First-principles data

Crystal  Space group  Case  Method  Result
Nb2CS MAX phase  P63/mmc  -  DFT-r2SCAN  NN Nb–C separation 2.21 Å; NN Nb–S separation 2.63 Å
FeNi2Pt9  #123  -  DFT-r2SCAN  density of states at the Fermi level 1.15 per eV per atom
ZnMn2TiO6  #146  -  DFT-r2SCAN  maximum local spin moment 4.144 μ_B
Sr2Pt4InGe3  P-4m2  -  DFT-r2SCAN  number of 5d electrons per platinum atom in filled states 9.1; E_F-referenced center of mass of the occupied Pt 5d partial DOS -3.55 eV; number of 5s electrons per indium atom in filled states 1.3; E_F-referenced center of mass of the occupied In 5s partial DOS -5.91 eV; number of 5p electrons per indium atom in filled states 2.1; E_F-referenced center of mass of the occupied In 5p partial DOS -3.50 eV
Y3Mg3RhIr2  #189  -  DFT-r2SCAN  zz component of the Y electric-field-gradient tensor in its principal axis system 3.80 ×10²¹ V/m²; Y quadrupolar asymmetry parameter η_Q 0.55; zz component of the Mg electric-field-gradient tensor in its principal axis system -0.83 ×10²¹ V/m²; Mg quadrupolar asymmetry parameter η_Q 0.15; magnitude of e²qQ/h at the Mg site 3.98 MHz; highest pure quadrupole resonance frequency of magnesium 1.19 MHz
BaCu2TiS4  P21/c  -  r²SCAN+rVV10  atomic volume 21.7 A^3/atom
MgLiN  #131  -  DFT-r2SCAN  formation energy -0.65 eV atom⁻¹
Pb5S4Se  #166  -  PET-OMAD-S (machine-learned potential)  atomic volume 26.3 A^3/atom
MgHgS2  #31  -  DFT-PBEsol  lowest optical-branch frequency at the BZ center (negative for an imaginary mode) 20.75 cm⁻¹; one-third of the trace of the high-frequency dielectric tensor 7.361; directionally averaged long-wavelength refractive index 2.713
In2CO  #166  -  MACE-MPA-0 (machine-learned potential)  lowest optical-branch frequency at the BZ center (negative for an imaginary mode) 36.34 cm⁻¹
KAg(NO3)4  #14  -  DFT-r2SCAN  atomic volume 14.4 A^3/atom
PbCePdS3  #11  -  DFT-r2SCAN  NN Pd–S separation 2.31 Å; NN Ce–S separation 2.76 Å; NN Pb–S separation 2.93 Å
cubic pyrochlore Sc2Ge2O7  -  -  DFT-r2SCAN  atomic volume 10.1 A^3/atom
NiPt3  #62  -  DFT-r2SCAN  crystallographic density D_x 18.5 g/cm³
TaAgZn2  P4/mmm  -  DFT-r2SCAN  average Bader charge of Ta 0.51 e; average Bader charge of Ag -0.25 e; average Bader charge of Zn -0.13 e
Al2Np2O5  #123  neptunium-237 Mössbauer spectra  DFT-r2SCAN  ⟨δ⟩ relative to NpAl2 35 mm/s